monoclinic Sn$_{3}$Ge$_{2}$Si$_{7}$ in Cm by DFT-PBEsol → bulk modulus B 70 GPa
rhombohedral Th$_{3}$P$_{2}$N$_{2}$ in R-3m by DFT-r2SCAN → bulk modulus B 116 GPa
cubic Cu$_{3}$ZnTe$_{4}$ in P-43m by SevenNet-l3i5 (machine-learned potential) → bulk modulus B 39 GPa
La3Mg3IrIn2 in P-62m by DFT-r2SCAN → bulk modulus B 50 GPa